Calculated properties

CrH2Cl6 in C2/c | r²SCAN+U+rVV10 shifted to the HSE06 gap | calculated excess of the optical onset over the energy gap 0.09 eV | optical absorption edge at 10 μm⁻¹ (direct transitions only) 1.61 eV | ideal PCE at 0.5 μm absorber thickness (direct transitions only) 29.9 %
Cd2Sn2As3P in C2 | r²SCAN+rVV10 shifted to the HSE06 gap | calculated excess of the optical onset over the energy gap 0.14 eV | optical absorption edge at 10 μm⁻¹ (direct transitions only) 1.88 eV | α_direct at λ = 589 nm 19 per μm | ideal PCE at 0.5 μm absorber thickness (direct transitions only) 13.7 %
YIn3Se6 in P21/m | r²SCAN+rVV10 shifted to the HSE06 gap | calculated excess of the optical onset over the energy gap 0.47 eV | optical absorption edge at 10 μm⁻¹ (direct transitions only) 1.83 eV | α_direct at λ = 589 nm 9.5 per μm | ideal PCE at 0.5 μm absorber thickness (direct transitions only) 20.0 %
C3H10Cu2N14 in P-1 | r²SCAN+rVV10 shifted to the HSE06 gap | calculated excess of the optical onset over the energy gap 0.06 eV | optical absorption edge at 10 μm⁻¹ (direct transitions only) 3.03 eV | α_direct at λ = 589 nm 0.00 per μm | ideal PCE at 0.5 μm absorber thickness (direct transitions only) 7.6 %
C24H26N2O2Si2 in P-1 | r²SCAN+rVV10 shifted to the HSE06 gap | calculated excess of the optical onset over the energy gap 0.21 eV | optical absorption edge at 10 μm⁻¹ (direct transitions only) 3.36 eV | α_direct at λ = 589 nm 0.00 per μm
C36H36N2Si2 in P-1 | r²SCAN+rVV10 shifted to the HSE06 gap | calculated excess of the optical onset over the energy gap 0.03 eV | α_direct at λ = 589 nm 0.00 per μm | ideal PCE at 0.5 μm absorber thickness (direct transitions only) 15.4 %
C26H30Co2N16O6 in P-1 | r²SCAN+rVV10 shifted to the HSE06 gap | calculated excess of the optical onset over the energy gap 0.02 eV | α_direct at λ = 589 nm 0.00 per μm | ideal PCE at 0.5 μm absorber thickness (direct transitions only) 15.7 %
C16H12N6O6 in P21/c | r²SCAN+rVV10 shifted to the HSE06 gap | calculated excess of the optical onset over the energy gap 0.07 eV | optical absorption edge at 10 μm⁻¹ (direct transitions only) 3.12 eV | α_direct at λ = 589 nm 0.00 per μm | ideal PCE at 0.5 μm absorber thickness (direct transitions only) 12.3 %
Li2MgZnAs2 in P-4m2 | r²SCAN shifted to the HSE06 gap | calculated excess of the optical onset over the energy gap 0.03 eV | optical absorption edge at 10 μm⁻¹ (direct transitions only) 2.81 eV | α_direct at λ = 589 nm 3.6 per μm | ideal PCE at 0.5 μm absorber thickness (direct transitions only) 25.4 %
SrCmAtO6 in P-31c | r²SCAN shifted to the HSE06 gap | calculated excess of the optical onset over the energy gap 0.23 eV | optical absorption edge at 10 μm⁻¹ (direct transitions only) 2.68 eV | α_direct at λ = 589 nm 0.93 per μm | ideal PCE at 0.5 μm absorber thickness (direct transitions only) 17.8 %
Rb2PdBr2Cl2 in Cmmm | r²SCAN+rVV10 shifted to the HSE06 gap | calculated excess of the optical onset over the energy gap 1.03 eV | optical absorption edge at 10 μm⁻¹ (direct transitions only) 4.30 eV | α_direct at λ = 589 nm 0.00 per μm | ideal PCE at 0.5 μm absorber thickness (direct transitions only) 0.8 %
Ba2InF8 in C2/m | r²SCAN shifted to the HSE06 gap | calculated excess of the optical onset over the energy gap 0.05 eV | optical absorption edge at 10 μm⁻¹ (direct transitions only) 2.12 eV | α_direct at λ = 589 nm 8.3 per μm | ideal PCE at 0.5 μm absorber thickness (direct transitions only) 22.5 %
Rb2Zn5As4 in Cmcm | r²SCAN shifted to the HSE06 gap | calculated excess of the optical onset over the energy gap 0.40 eV | optical absorption edge at 10 μm⁻¹ (direct transitions only) 1.93 eV | α_direct at λ = 589 nm 18 per μm | ideal PCE at 0.5 μm absorber thickness (direct transitions only) 21.2 %
Ti17O24N6 in C2 | r²SCAN+U shifted to the HSE06 gap | calculated excess of the optical onset over the energy gap 0.05 eV | optical absorption edge at 10 μm⁻¹ (direct transitions only) 1.18 eV | α_direct at λ = 589 nm 2.5 per μm | ideal PCE at 0.5 μm absorber thickness (direct transitions only) 29.6 %
Na8Cu5O10 in Cm | r²SCAN shifted to the HSE06 gap | calculated excess of the optical onset over the energy gap 0.07 eV | optical absorption edge at 10 μm⁻¹ (direct transitions only) 1.89 eV | ideal PCE at 0.5 μm absorber thickness (direct transitions only) 23.4 %
Ba6AsN2Br3 in C2/m | r²SCAN+rVV10 shifted to the HSE06 gap | calculated excess of the optical onset over the energy gap 0.13 eV | optical absorption edge at 10 μm⁻¹ (direct transitions only) 2.79 eV | α_direct at λ = 589 nm 0.75 per μm | ideal PCE at 0.5 μm absorber thickness (direct transitions only) 18.7 %
RhSbO4 in P21/c | r²SCAN shifted to the HSE06 gap | calculated excess of the optical onset over the energy gap 0.14 eV | optical absorption edge at 10 μm⁻¹ (direct transitions only) 3.53 eV | α_direct at λ = 589 nm 0.00 per μm | ideal PCE at 0.5 μm absorber thickness (direct transitions only) 10.6 %
ordered Cd0.2Zn0.8Te in P3m1 | r²SCAN shifted to the HSE06 gap+SOC | calculated excess of the optical onset over the energy gap 0.27 eV | optical absorption edge at 10 μm⁻¹ (direct transitions only) 3.16 eV | α_direct at λ = 589 nm 1.7 per μm | ideal PCE at 0.5 μm absorber thickness (direct transitions only) 21.8 %
Rb7NbAs4 in Pmn21 | r²SCAN+rVV10 shifted to the HSE06 gap | calculated excess of the optical onset over the energy gap 0.21 eV | optical absorption edge at 10 μm⁻¹ (direct transitions only) 1.95 eV | α_direct at λ = 589 nm 11 per μm | ideal PCE at 0.5 μm absorber thickness (direct transitions only) 24.1 %
Cs2Bi2PuS6 in C2/m | r²SCAN+rVV10 shifted to the HSE06 gap | calculated excess of the optical onset over the energy gap 0.49 eV | optical absorption edge at 10 μm⁻¹ (direct transitions only) 3.71 eV | α_direct at λ = 589 nm 2.6 per μm | ideal PCE at 0.5 μm absorber thickness (direct transitions only) 17.2 %
Ho5V2O12 in P-1 | r²SCAN+U shifted to the HSE06 gap (remark: 4f levels left out) | calculated excess of the optical onset over the energy gap 0.00 eV | optical absorption edge at 10 μm⁻¹ (direct transitions only) 1.80 eV | ideal PCE at 0.5 μm absorber thickness (direct transitions only) 11.8 %
BaOs(PO4)2 in C2/m | r²SCAN shifted to the HSE06 gap | calculated excess of the optical onset over the energy gap 0.12 eV | optical absorption edge at 10 μm⁻¹ (direct transitions only) 3.23 eV | α_direct at λ = 589 nm 0.00 per μm | ideal PCE at 0.5 μm absorber thickness (direct transitions only) 9.2 %
K2Na2F5 in C2/m | r²SCAN shifted to the HSE06 gap | calculated excess of the optical onset over the energy gap 0.01 eV | optical absorption edge at 10 μm⁻¹ (direct transitions only) 2.67 eV | α_direct at λ = 589 nm 0.00 per μm | ideal PCE at 0.5 μm absorber thickness (direct transitions only) 9.6 %
Ba2TaVS6 in C2/m | r²SCAN shifted to the HSE06 gap | calculated excess of the optical onset over the energy gap 0.22 eV | optical absorption edge at 10 μm⁻¹ (direct transitions only) 1.79 eV | α_direct at λ = 589 nm 9.2 per μm | ideal PCE at 0.5 μm absorber thickness (direct transitions only) 26.9 %
Na2CoPdO4 in P2/m | r²SCAN+U shifted to the HSE06 gap | calculated excess of the optical onset over the energy gap 0.86 eV | optical absorption edge at 10 μm⁻¹ (direct transitions only) 2.58 eV | α_direct at λ = 589 nm 0.00 per μm | ideal PCE at 0.5 μm absorber thickness (direct transitions only) 7.9 %
W3MoSe2S6 in P-6m2 | r²SCAN+rVV10 shifted to the HSE06 gap | calculated excess of the optical onset over the energy gap 0.91 eV
ScUCl6 in C2/m | r²SCAN+rVV10 shifted to the HSE06 gap | calculated excess of the optical onset over the energy gap 0.00 eV | optical absorption edge at 10 μm⁻¹ (direct transitions only) 2.10 eV | α_direct at λ = 589 nm 11 per μm | ideal PCE at 0.5 μm absorber thickness (direct transitions only) 17.7 %
CsRuCl6 in R-3m | r²SCAN+rVV10 shifted to the HSE06 gap | calculated excess of the optical onset over the energy gap 0.17 eV | optical absorption edge at 10 μm⁻¹ (direct transitions only) 2.08 eV | α_direct at λ = 589 nm 17 per μm | ideal PCE at 0.5 μm absorber thickness (direct transitions only) 23.6 %
GaSbS3 in Pnma | r²SCAN+rVV10 shifted to the HSE06 gap | calculated excess of the optical onset over the energy gap 0.20 eV | optical absorption edge at 10 μm⁻¹ (direct transitions only) 3.10 eV | α_direct at λ = 589 nm 0.00 per μm | ideal PCE at 0.5 μm absorber thickness (direct transitions only) 12.5 %
Sr3Th2NpN6 in C2/m | r²SCAN shifted to the HSE06 gap | calculated excess of the optical onset over the energy gap 0.01 eV | optical absorption edge at 10 μm⁻¹ (direct transitions only) 2.70 eV | α_direct at λ = 589 nm 7.4 per μm | ideal PCE at 0.5 μm absorber thickness (direct transitions only) 32.5 %
Ca2Ag3RuO6 in C2/m | r²SCAN shifted to the HSE06 gap | calculated excess of the optical onset over the energy gap 0.07 eV | optical absorption edge at 10 μm⁻¹ (direct transitions only) 2.59 eV | α_direct at λ = 589 nm 1.6 per μm | ideal PCE at 0.5 μm absorber thickness (direct transitions only) 20.8 %
Ac3Cu2GaO9 in P-3m1 | r²SCAN shifted to the HSE06 gap | calculated excess of the optical onset over the energy gap 0.07 eV | optical absorption edge at 10 μm⁻¹ (direct transitions only) 2.24 eV | α_direct at λ = 589 nm 4.1 per μm | ideal PCE at 0.5 μm absorber thickness (direct transitions only) 26.6 %